| Compound | Space group | Theory | Plasma frequency ωp [eV] | rms electron group velocity at EF [×10⁵ m/s] | ρ0 × λ [×10⁻¹⁶ Ω m²] | Lowest free-carrier plasma energy [eV] | Largest principal plasma frequency [eV] | ρ × λ (best axis) [×10⁻¹⁶ Ω m²] |
|---|---|---|---|---|---|---|---|---|
| tetragonal CaY2Pt2 | P4/mbm | r2SCAN | 3.35 | 3.59 | 16.6 | 3.26 | 3.52 | 14.7 |
| tetragonal MgFeRh4Ga2 | P4/mmm | r2SCAN | 4.15 | 7.69 | 23.4 | 3.66 | 4.38 | 21.0 |
| LaNiCN | P4/nmm | r2SCAN | 3.68 | 4.45 | 17.0 | 1.70 | 4.35 | 12.2 |
| Ba2CuAu3Al4 | P-4m2 | r2SCAN | 4.09 | 4.79 | 16.1 | 3.28 | 4.44 | 13.0 |
| rhombohedral Sr2LaN2 | R-3m | r2SCAN+rVV10 | 2.15 | 5.10 | 54.1 | 0.34 | 2.62 | 36.4 |
| monoclinic Mg2Pt2Ga3 | C2/m | r2SCAN | 5.54 | 9.05 | 15.7 | 3.86 | 6.91 | 10.7 |
| rhombohedral SrMgAu4Al2 | R-3m | r2SCAN | 5.69 | 9.05 | 14.5 | 3.54 | 6.51 | 11.6 |
| Pd2Bi2Te | Cmc21 | r2SCAN | 3.70 | 5.68 | 21.5 | 2.57 | 4.28 | 16.2 |
| monoclinic Ti7P4 | C2/m | r2SCAN | 1.93 | 1.81 | 26.5 | 1.43 | 2.47 | 17.1 |
| rhombohedral Rb8PaO6 | R-3 | r2SCAN+rVV10 | 1.37 | 4.20 | 109 | 0.05 | 1.68 | 72.6 |
| monoclinic Sr2Ag2In | C2/c | r2SCAN | 2.90 | 3.80 | 24.6 | 2.59 | 3.28 | 20.6 |
| LaAg8In3 | P3m1 | r2SCAN | 3.46 | 5.89 | 27.5 | 3.42 | 3.53 | 27.3 |
| orthorhombic Sc3Zr5 | Cmmm | r2SCAN | 3.32 | 2.58 | 12.9 | 3.13 | 3.53 | 11.4 |
| monoclinic MoAl3 | C2/m | r2SCAN | 0.43 | 2.25 | 694 | 0.30 | 0.51 | 564 |
| orthorhombic RhPdPt4 | Fddd | r2SCAN | 5.61 | 3.57 | 6.59 | 5.17 | 6.25 | 5.52 |
| orthorhombic SrInSn3 | Pnma | r2SCAN | 3.75 | 5.60 | 21.4 | 3.52 | 4.08 | 18.0 |
| RuIr5B4 | C2/m | r2SCAN | 6.78 | 8.27 | 9.07 | 6.09 | 7.61 | 6.66 |
| orthorhombic Ca2PtCu | Amm2 | r2SCAN | 4.14 | 6.74 | 20.1 | 3.18 | 5.11 | 13.6 |
| ZnGaON | P1 | r2SCAN | 0.43 | 1.90 | 587 | 0.36 | 0.52 | 377 |
| tetragonal SrMg2Si2 | I4/mmm | r2SCAN | 2.55 | 5.11 | 41.0 | 2.46 | 2.73 | 35.4 |
| tetragonal Ca2Pt4CuSn3 | P-4m2 | r2SCAN | 3.99 | 4.94 | 16.9 | 3.44 | 4.24 | 14.4 |
| orthorhombic CaMgPtIn | Amm2 | r2SCAN | 4.01 | 6.31 | 20.2 | 3.21 | 4.94 | 12.8 |
| Nb3Ru4Ge | R-3m | r2SCAN | 2.75 | 2.51 | 17.5 | 2.15 | 3.00 | 15.1 |
| orthorhombic La5Ga2Bi2 | Cmce | r2SCAN+rVV10 | 1.01 | 1.62 | 88.4 | 0.85 | 1.12 | 74.5 |
| orthorhombic NiPt | Cmm2 | r2SCAN | 4.68 | 3.40 | 9.54 | 4.19 | 5.03 | 8.34 |
| Sc2RhGe3 | Cm | r2SCAN | 3.29 | 3.75 | 18.5 | 2.86 | 3.74 | 15.1 |
| orthorhombic CaYRhGa | Amm2 | r2SCAN | 3.62 | 4.24 | 16.6 | 3.30 | 3.80 | 15.3 |
| tetragonal La5Pt3Cu2Al15 | I4mm | r2SCAN | 3.65 | 4.91 | 19.2 | 2.46 | 4.11 | 15.5 |
| orthorhombic BaRh2AsP | Cmcm | r2SCAN | 2.92 | 4.06 | 25.5 | 2.61 | 3.21 | 21.1 |
| ZrRh2 | P63/mmc | r2SCAN | 3.60 | 3.95 | 16.2 | 3.17 | 4.35 | 9.99 |
| orthorhombic Ti2Zn5Sn | Pbam | r2SCAN | 4.00 | 4.79 | 17.1 | 3.63 | 4.25 | 15.4 |
| tetragonal FeCoPt6 | P4/mmm | r2SCAN | 4.33 | 3.55 | 10.3 | 4.30 | 4.39 | 9.90 |